## C3Co3GeLa4 [Pm-3n], double counting: fixed, bands: pbesol, kelvin: 600
PBEsol+DMFT at 600 K with a fixed double counting, paramagnetic results
band gap of the paramagnetic state from DMFT: 0.0 eV
DMFT mass enhancement 1/Z: 2.12
DMFT Sommerfeld coefficient per mole of formula units: 84.7 mJ/(mol K²)
largest PM-state long-lived site magnetic moment along one axis calculated with DMFT: 0.79 μB
maximum instantaneous local moment along a single axis (DMFT): 1.59 μB

## As3PTe3Y8 [R-3m]
r²SCAN+rVV10 results
calculated band gap in the presence of spin-orbit coupling: 0.00 eV

## Sb2SnZr6 [P-62m]
DFT-r2SCAN results
calculated band gap in the presence of spin-orbit coupling: 0.00 eV

## PtS4Se2Sn2 [P3m1]
rVV10 results
lowest zone-center optical phonon frequency (negative if imaginary): 24.93 cm^-1

## Co2TiZn [Fm-3m]
DFT-r2SCAN results
Ti 3d PDOS at EF (states/eV/Ti atom): 0.40
Co 3d PDOS at EF (states/eV/Co atom): 0.46
Zn 3d PDOS at EF (states/eV/Zn atom): 0.022

## AgPuO(PO4) [C2/c]
DFT-r2SCAN results
formation energy relative to the convex hull: 35 meV per atom
cohesive energy per atom: 5.39 eV atom⁻¹
calculated density: 6.41 g cm⁻³
ΔEf with SOC: -2.439 eV atom⁻¹

## amorphous Tb0.8La0.2O1.5/GaN
r²SCAN with hybrid band edges results
remark: a learned potential made the glass; this method failed a lab check: barrier for electrons; 4f levels left out
barrier height for electrons going from GaN to Tb0.8La0.2O1.5: 1.462 eV

## BrCrO3Sr2 [P4/nmm], 600 K
r²SCAN+U+rVV10 results
phonon frequency at which cumulative κ_lat reaches 50% of the total: 59 cm^-1
phonon frequency at which cumulative κ_lat reaches 90% of the total: 305 cm^-1

## rock-salt GaN
DFT-r2SCAN results
frequency of the highest polar LO mode: 673 cm^-1
expt.: GaN (P63mc): zone-centre LO phonon = 92 meV

## BeCd3Se3Te [R3m]
DFT-PBEsol results
remark: doubtful
hole eff. mass (directional harmonic avg.): 0.281 m_0

## GeMg2S4 [I-42m], 300 K
DFT-r2SCAN results
a-axis lattice thermal conductivity of a single 100 nm grain: 3.8 W/m·K
κL ∥ b (within one 100 nm grain): 3.8 W/m·K
intragranular κ_lat along the c axis (grain size 100 nm): 5.1 W/m·K

## Cl5PuV [P21/m]
r²SCAN+U+rVV10 results
average Bader charge of Pu: 2.03 e
average Bader charge of V: 1.45 e
average Bader charge of Cl: -0.69 e